We ran DFT-r2SCAN on Cu$_{2}$SiS$_{3}$ (Imm2, No. 44) and found that its ΔE$_{hull}$ is 17 meV per atom, its cohesion energy is 4.09 eV per atom and its mass density is 3.99 g/cm3. Measurements on Cu2SiS3 (wurtzite, P63mc) find a density of 3.89 g/cm³ (300 K, high-temperature allotrope). When LiCoP$_{2}$O$_{7}$ (P1, No. 1) is calculated with r2SCAN+U, the ΔE$_{hull}$ is 15 meV per atom and the mass density is 3.49 g/cm3.